Simulation summary

CuInSiS4 (space group I-4), Al_Si, in the growth regime where the defect forms most readily; r²SCAN with HSE06 band edges; E_form at the VBM (q = +1): 1.61 eV; E_form at the VBM (q = 0): 0.70 eV; E_form at the VBM (q = -1): 1.54 eV
AgCu3In4Te8 (space group P1); r²SCAN+rVV10 and r²SCAN (remark: signs depend on the cell's orientation); piezo coefficient d31: -0.1 pC/N; piezo coefficient d32: 0.0 pC/N; piezo coefficient d33: 0.1 pC/N; piezo coefficient d34: -0.1 pC/N; piezo coefficient d35: -1.3 pC/N; piezo coefficient d36: -0.4 pC/N
trigonal GeO2(10-10)/hexagonal InGaO3(0001) heterostructure; r²SCAN+rVV10 with HSE06 band edges; hole barrier from GeO2 into InGaO3: 0.0269 eV; electron barrier from InGaO3 into GeO2: 2.16 eV
Cs3Ge2BO7 (space group C2/c); r²SCAN shifted to the HSE06 gap; long-wavelength limit of the optical refractive index n∞: 1.68; ion-clamped dielectric constant: 2.81; n(589 nm): 1.70; birefringence Δn at long wavelengths: 0.006; birefringence Δn at 589 nm: 0.005; Abbe number: 54